With r2SCAN+rVV10, we obtain for rhombohedral SbSiTe3 in R-3, #148 a phonon entropy Sph(50 K) of 42.0 J/(mol K), a phonon entropy Sph(100 K) of 96.0 J/(mol K), a phonon entropy Sph(200 K) of 167.0 J/(mol K), a phonon entropy Sph(298 K) of 213.0 J/(mol K), a phonon entropy Sph(600 K) of 297.5 J/(mol K) and a phonon entropy Sph(1000 K) of 360.5 J/(mol K).
Calculations on monoclinic O8SnSrV2 in C2/c, #15 with r2SCAN meta-GGA yield a phonon entropy Sph(50 K) of 20 J/(mol K), a phonon entropy Sph(100 K) of 68 J/(mol K), a phonon entropy Sph(200 K) of 166 J/(mol K), a phonon entropy Sph(298 K) of 245 J/(mol K), a phonon entropy Sph(600 K) of 419 J/(mol K) and a phonon entropy Sph(1000 K) of 562 J/(mol K).
With r2SCAN+rVV10, we obtain for triclinic Cl5O4Re2 in P1, #1 a phonon entropy Sph(50 K) of 73 J/(mol K), a phonon entropy Sph(100 K) of 151 J/(mol K), a phonon entropy Sph(200 K) of 270 J/(mol K), a phonon entropy Sph(298 K) of 355 J/(mol K), a phonon entropy Sph(600 K) of 525 J/(mol K) and a phonon entropy Sph(1000 K) of 658 J/(mol K).
When CaSn (Cmcm) is measured, the standard entropy is 70.7 J/(mol K) (298 K). Calculations on orthorhombic CaSn in Cmcm, #63 with r2SCAN meta-GGA yield a phonon entropy Sph(50 K) of 11.0 J/(mol K), a phonon entropy Sph(100 K) of 31.8 J/(mol K), a phonon entropy Sph(200 K) of 61.4 J/(mol K), a phonon entropy Sph(298 K) of 80.4 J/(mol K), a phonon entropy Sph(600 K) of 114.8 J/(mol K) and a phonon entropy Sph(1000 K) of 140.0 J/(mol K).
Measurements on B6Ca (Pm-3m) find a standard entropy of 18.47 cal/(mol K) (298 K). Calculations on cubic B6Ca in Pm-3m, #221 with r2SCAN meta-GGA yield a phonon entropy Sph(50 K) of 4.2 J/(mol K), a phonon entropy Sph(100 K) of 17.5 J/(mol K), a phonon entropy Sph(200 K) of 48.3 J/(mol K), a phonon entropy Sph(298 K) of 79.1 J/(mol K), a phonon entropy Sph(600 K) of 161.7 J/(mol K) and a phonon entropy Sph(1000 K) of 239.4 J/(mol K).
Calculations on orthorhombic Ca2Sn in Pnma, #62 with r2SCAN meta-GGA yield a phonon entropy Sph(50 K) of 16.2 J/(mol K), a phonon entropy Sph(100 K) of 46.5 J/(mol K), a phonon entropy Sph(200 K) of 90.3 J/(mol K), a phonon entropy Sph(298 K) of 118.8 J/(mol K), a phonon entropy Sph(600 K) of 170.1 J/(mol K) and a phonon entropy Sph(1000 K) of 207.9 J/(mol K).
With r2SCAN meta-GGA, we obtain for monoclinic BeF4Na2 in P21/c, #14 a phonon entropy Sph(50 K) of 11.2 J/(mol K), a phonon entropy Sph(100 K) of 44.1 J/(mol K), a phonon entropy Sph(200 K) of 109.2 J/(mol K), a phonon entropy Sph(298 K) of 161.0 J/(mol K), a phonon entropy Sph(600 K) of 267.4 J/(mol K) and a phonon entropy Sph(1000 K) of 352.1 J/(mol K).
Calculations on tetragonal MgNiO2 in P4/mmm, #123 with r2SCAN+U yield a phonon entropy Sph(50 K) of 1.2 J/(mol K), a phonon entropy Sph(100 K) of 8.8 J/(mol K), a phonon entropy Sph(200 K) of 36.0 J/(mol K), a phonon entropy Sph(298 K) of 63.2 J/(mol K), a phonon entropy Sph(600 K) of 123.6 J/(mol K) and a phonon entropy Sph(1000 K) of 172.4 J/(mol K).
With r2SCAN meta-GGA, we obtain for orthorhombic BeS2Zn in Pmn21, #31 a phonon entropy Sph(50 K) of 6.0 J/(mol K), a phonon entropy Sph(100 K) of 22.0 J/(mol K), a phonon entropy Sph(200 K) of 58.0 J/(mol K), a phonon entropy Sph(298 K) of 88.0 J/(mol K), a phonon entropy Sph(600 K) of 150.4 J/(mol K) and a phonon entropy Sph(1000 K) of 199.6 J/(mol K).
With r2SCAN meta-GGA, we obtain for monoclinic GdO8RbW2 in C2/c, #15 a phonon entropy Sph(50 K) of 24 J/(mol K), a phonon entropy Sph(100 K) of 78 J/(mol K), a phonon entropy Sph(200 K) of 180 J/(mol K), a phonon entropy Sph(298 K) of 263 J/(mol K), a phonon entropy Sph(600 K) of 440 J/(mol K) and a phonon entropy Sph(1000 K) of 586 J/(mol K).
Calculations on orthorhombic Cu2SeSiTe2 in Cmc21, #36 with r2SCAN meta-GGA yield a phonon entropy Sph(50 K) of 32.4 J/(mol K), a phonon entropy Sph(100 K) of 87.0 J/(mol K), a phonon entropy Sph(200 K) of 168.6 J/(mol K), a phonon entropy Sph(298 K) of 223.2 J/(mol K), a phonon entropy Sph(600 K) of 324.6 J/(mol K) and a phonon entropy Sph(1000 K) of 400.2 J/(mol K).
Calculations on monoclinic ordered Ba2AuAs0.5P0.5 in P2/m, #10 with r2SCAN+rVV10 yield a phonon entropy Sph(50 K) of 46.8 J/(mol K), a phonon entropy Sph(100 K) of 98.4 J/(mol K), a phonon entropy Sph(200 K) of 161.6 J/(mol K), a phonon entropy Sph(298 K) of 200.4 J/(mol K), a phonon entropy Sph(600 K) of 269.2 J/(mol K) and a phonon entropy Sph(1000 K) of 320.4 J/(mol K).
Calculations on LiCaBi in Pnma with r2SCAN+rVV10 yield a phonon entropy Sph(50 K) of 15.6 J/(mol K), a phonon entropy Sph(100 K) of 40.8 J/(mol K), a phonon entropy Sph(200 K) of 79.5 J/(mol K), a phonon entropy Sph(298 K) of 106.2 J/(mol K), a phonon entropy Sph(600 K) of 156.3 J/(mol K) and a phonon entropy Sph(1000 K) of 194.1 J/(mol K).
With r2SCAN+U, we obtain for tetragonal NiO6ScTe in P42nm, #102 a phonon entropy Sph(50 K) of 7.2 J/(mol K), a phonon entropy Sph(100 K) of 30.6 J/(mol K), a phonon entropy Sph(200 K) of 93.6 J/(mol K), a phonon entropy Sph(298 K) of 152.1 J/(mol K), a phonon entropy Sph(600 K) of 283.5 J/(mol K) and a phonon entropy Sph(1000 K) of 392.4 J/(mol K).
With r2SCAN meta-GGA, we obtain for rhombohedral Li2O6TeZr in R3, #146 a phonon entropy Sph(50 K) of 6 J/(mol K), a phonon entropy Sph(100 K) of 31 J/(mol K), a phonon entropy Sph(200 K) of 101 J/(mol K), a phonon entropy Sph(298 K) of 166 J/(mol K), a phonon entropy Sph(600 K) of 313 J/(mol K) and a phonon entropy Sph(1000 K) of 433 J/(mol K).
Calculations on Ca3CoIrO6 in C2/c with r2SCAN+U yield a phonon entropy Sph(50 K) of 13 J/(mol K), a phonon entropy Sph(100 K) of 58 J/(mol K), a phonon entropy Sph(200 K) of 158 J/(mol K), a phonon entropy Sph(298 K) of 241 J/(mol K), a phonon entropy Sph(600 K) of 412 J/(mol K) and a phonon entropy Sph(1000 K) of 548 J/(mol K).
With r2SCAN meta-GGA, we obtain for H-phase AlNTi2 a phonon entropy Sph(50 K) of 1.2 J/(mol K), a phonon entropy Sph(100 K) of 11.2 J/(mol K), a phonon entropy Sph(200 K) of 42.4 J/(mol K), a phonon entropy Sph(298 K) of 70.4 J/(mol K), a phonon entropy Sph(600 K) of 131.6 J/(mol K) and a phonon entropy Sph(1000 K) of 180.4 J/(mol K).
With r2SCAN+rVV10, we obtain for monoclinic S3SiSn in P21/c, #14 a phonon entropy Sph(50 K) of 21.0 J/(mol K), a phonon entropy Sph(100 K) of 54.0 J/(mol K), a phonon entropy Sph(200 K) of 109.0 J/(mol K), a phonon entropy Sph(298 K) of 149.5 J/(mol K), a phonon entropy Sph(600 K) of 230.0 J/(mol K) and a phonon entropy Sph(1000 K) of 292.0 J/(mol K).
Calculations on CsNaHfO3 in Cmcm with r2SCAN meta-GGA yield a phonon entropy Sph(50 K) of 21.6 J/(mol K), a phonon entropy Sph(100 K) of 58.2 J/(mol K), a phonon entropy Sph(200 K) of 121.2 J/(mol K), a phonon entropy Sph(298 K) of 168.0 J/(mol K), a phonon entropy Sph(600 K) of 262.2 J/(mol K) and a phonon entropy Sph(1000 K) of 336.6 J/(mol K).
With r2SCAN+rVV10, we obtain for AgCdInSe3 in Cm a phonon entropy Sph(50 K) of 60.0 J/(mol K), a phonon entropy Sph(100 K) of 123.0 J/(mol K), a phonon entropy Sph(200 K) of 211.2 J/(mol K), a phonon entropy Sph(298 K) of 267.6 J/(mol K), a phonon entropy Sph(600 K) of 370.2 J/(mol K) and a phonon entropy Sph(1000 K) of 445.8 J/(mol K).
Calculations on rhombohedral B3O9Sr3Y in R-3, #148 with r2SCAN meta-GGA yield a phonon entropy Sph(50 K) of 26 J/(mol K), a phonon entropy Sph(100 K) of 94 J/(mol K), a phonon entropy Sph(200 K) of 221 J/(mol K), a phonon entropy Sph(298 K) of 322 J/(mol K), a phonon entropy Sph(600 K) of 539 J/(mol K) and a phonon entropy Sph(1000 K) of 725 J/(mol K).
With r2SCAN+U, we obtain for monoclinic Ca3MnO4 in C2/m, #12 a phonon entropy Sph(50 K) of 5.6 J/(mol K), a phonon entropy Sph(100 K) of 33.6 J/(mol K), a phonon entropy Sph(200 K) of 106.4 J/(mol K), a phonon entropy Sph(298 K) of 168.8 J/(mol K), a phonon entropy Sph(600 K) of 295.2 J/(mol K) and a phonon entropy Sph(1000 K) of 394.4 J/(mol K).
With r2SCAN meta-GGA, we obtain for monoclinic NiPtSi2 in P21/m, #11 a phonon entropy Sph(50 K) of 8.0 J/(mol K), a phonon entropy Sph(100 K) of 30.4 J/(mol K), a phonon entropy Sph(200 K) of 74.8 J/(mol K), a phonon entropy Sph(298 K) of 108.0 J/(mol K), a phonon entropy Sph(600 K) of 173.6 J/(mol K) and a phonon entropy Sph(1000 K) of 223.6 J/(mol K).
With r2SCAN+rVV10, we obtain for triclinic Ag2AsPS4 in P1, #1 a phonon entropy Sph(50 K) of 49.6 J/(mol K), a phonon entropy Sph(100 K) of 111.2 J/(mol K), a phonon entropy Sph(200 K) of 208.0 J/(mol K), a phonon entropy Sph(298 K) of 276.8 J/(mol K), a phonon entropy Sph(600 K) of 408.8 J/(mol K) and a phonon entropy Sph(1000 K) of 508.8 J/(mol K).
Experimentally, NiSi (Pnma) has a standard entropy of 44.4 J/(mol K) (298 K). Calculations on MnP-type NiSi in Pnma, #62 with r2SCAN meta-GGA yield a phonon entropy Sph(50 K) of 1.4 J/(mol K), a phonon entropy Sph(100 K) of 9.2 J/(mol K), a phonon entropy Sph(200 K) of 28.8 J/(mol K), a phonon entropy Sph(298 K) of 45.0 J/(mol K), a phonon entropy Sph(600 K) of 77.2 J/(mol K) and a phonon entropy Sph(1000 K) of 102.0 J/(mol K).
Calculations on BaFeN2 in C2/c with r2SCAN meta-GGA yield a phonon entropy Sph(50 K) of 14.0 J/(mol K), a phonon entropy Sph(100 K) of 36.4 J/(mol K), a phonon entropy Sph(200 K) of 74.4 J/(mol K), a phonon entropy Sph(298 K) of 104.0 J/(mol K), a phonon entropy Sph(600 K) of 165.6 J/(mol K) and a phonon entropy Sph(1000 K) of 214.8 J/(mol K).
Calculations on triclinic C2N2S2Sn in P-1, #2 with r2SCAN+rVV10 yield a phonon entropy Sph(50 K) of 33.6 J/(mol K), a phonon entropy Sph(100 K) of 79.1 J/(mol K), a phonon entropy Sph(200 K) of 147.7 J/(mol K), a phonon entropy Sph(298 K) of 196.7 J/(mol K), a phonon entropy Sph(600 K) of 296.1 J/(mol K) and a phonon entropy Sph(1000 K) of 376.6 J/(mol K).
With r2SCAN+U, we obtain for V2WO6 in P42/mnm a phonon entropy Sph(50 K) of 7.2 J/(mol K), a phonon entropy Sph(100 K) of 30.6 J/(mol K), a phonon entropy Sph(200 K) of 94.5 J/(mol K), a phonon entropy Sph(298 K) of 153.9 J/(mol K), a phonon entropy Sph(600 K) of 287.1 J/(mol K) and a phonon entropy Sph(1000 K) of 396.0 J/(mol K).
Calculations on hexagonal Al5C3N in P63mc, #186 with r2SCAN meta-GGA yield a phonon entropy Sph(50 K) of 1.8 J/(mol K), a phonon entropy Sph(100 K) of 13.5 J/(mol K), a phonon entropy Sph(200 K) of 58.5 J/(mol K), a phonon entropy Sph(298 K) of 108.0 J/(mol K), a phonon entropy Sph(600 K) of 230.4 J/(mol K) and a phonon entropy Sph(1000 K) of 335.7 J/(mol K).
With r2SCAN+rVV10, we obtain for orthorhombic Au2BaS4Sn in C2221, #20 a phonon entropy Sph(50 K) of 59.2 J/(mol K), a phonon entropy Sph(100 K) of 130.4 J/(mol K), a phonon entropy Sph(200 K) of 233.6 J/(mol K), a phonon entropy Sph(298 K) of 304.8 J/(mol K), a phonon entropy Sph(600 K) of 439.2 J/(mol K) and a phonon entropy Sph(1000 K) of 539.2 J/(mol K).